Simulation summary

crystal; space group; method; energy above the convex hull [meV atom⁻¹]; cohesive energy E_c [eV atom⁻¹]; DOS at the Fermi level [per eV per atom]; bare Sommerfeld coefficient [mJ/(mol K²)]; mass density [g/cm³]; E_form (SOC) [eV atom⁻¹]
PtBi3; Im-3; r²SCAN+rVV10; 56; 3.59; 0.54; 5.08; 11.41; -0.071